DFT results

formula & symmetry & theory & correction by AFQMC to the cohesive energy [eV per atom] \\
\hline
B2 TlBr & - & AFQMC on cohesion (against r²SCAN) & 0.15 \\
KCuH2 & I-42d & AFQMC on cohesion (against r²SCAN) & -0.08 \\
K2CsP & Fm-3m & AFQMC on cohesion (against r²SCAN) & 0.02 \\
CdCN2 & R-3m & AFQMC on cohesion (against r²SCAN) & -0.07 \\
MgOHF & Pnma & AFQMC on cohesion (against r²SCAN) & -0.02 \\
CsCl-type RbF & - & AFQMC on cohesion (against r²SCAN) & 0.06 \\
PbCdF6 & R-3 & AFQMC on cohesion (against r²SCAN) & 0.02 \\
CuBS2 & I-42d & AFQMC on cohesion (against r²SCAN) & -0.01 \\